First-principles data

Formula; Space group; Functional; EFG Vzz (Ag) [×10²¹ V/m²]; Ag-site field-gradient asymmetry parameter
Ag₂IrLa₅; Pbam, #55; r2SCAN; 4.77; 0.57